First-principles data

crystal  symmetry  functional  result
Mg4GeSn  #166  DFT (r2SCAN)  unit cell volume (hexagonal axes, 18 atoms) 423.0 Å³
Al2Fe2Bi2O9  #55  r2SCAN+U  unit cell volume 389.7 Å³; number of atoms in the cell 30
NiPtSi2  #26  PET-OMAD-S (machine-learned potential)  unit cell volume 106.6 Å³; number of formula units Z 2
Ba2PdPtH8  C2/m  SCAN+rVV10  unit cell volume (Z = 2) 333.1 Å³; volume per atom 13.88 Å³
Ni2TaZn  #123  DFT (r2SCAN)  unit cell volume (4 atoms) 51.24 Å³; volume per atom 12.81 Å³
YF3  #221  DFT (PBEsol)  unit cell volume (4 atoms) 81.24 Å³; volume per atom 20.31 Å³
GaCd2AgO4  #31  HISS  unit cell volume 236.5 Å³; number of formula units Z 2
Zn(OH)2·3H2O  Cc  r2SCAN+rVV10  unit cell volume 403.2 Å³; number of atoms in the cell 56; volume per atom 7.200 Å³
AlAgPdHf  #216  GAM  unit cell volume (16 atoms) 278.9 Å³; volume per atom 17.43 Å³
In2ClI  #38  rev-vdW-DF2  unit cell volume 269.7 Å³; number of formula units Z 2
GeF2O3S2  #152  rev-vdW-DF2  unit cell volume (Z = 3) 432.3 Å³; volume per atom 18.01 Å³
TlAgNa2Cl6  #146  DFT (r2SCAN)  unit cell volume (hexagonal axes) 755.7 Å³; number of formula units Z 3; volume per atom 25.19 Å³
Al2CuCo3  #99  BEEF-vdW  unit cell volume 71.45 Å³; number of atoms in the cell 6
Cd2HgS2Se  #156  DFT (PBE)  unit cell volume (6 atoms) 165.7 Å³
Co10SiGe  #44  MACE-MPA-0 (machine-learned potential)  unit cell volume 263.2 Å³; number of atoms in the cell 24; volume per atom 10.97 Å³
Zn3V2Hf2  #191  DFT (r2SCAN)  unit cell volume (Z = 1) 111.0 Å³
Cd3Zn3SeSTe4  #8  DFT (PBEsol)  unit cell volume 679.6 Å³; number of formula units Z 2; volume per atom 28.32 Å³
SnO2  #152  PW91  unit cell volume 165.1 Å³; number of formula units Z 3
Pd3Au8  C2/m  EAM (force field)  unit cell volume (22 atoms) 359.7 Å³
Al4GaAs3N2  #160  DFT (r2SCAN)  unit cell volume (hexagonal axes) 529.1 Å³; number of formula units Z 3; volume per atom 17.64 Å³
Ta2CeSr2N6  #139  DFT (r2SCAN)  unit cell volume (22 atoms) 328.0 Å³
AuEuSb  #194  PBE0  unit cell volume (Z = 2) 165.2 Å³
NbTaCuS4  #156  DFT (r2SCAN)  unit cell volume (7 atoms) 127.3 Å³
WMnSrO6  #149  MACE-MPA-0+D3(BJ) (machine-learned potential)  unit cell volume 123.4 Å³; number of atoms in the cell 9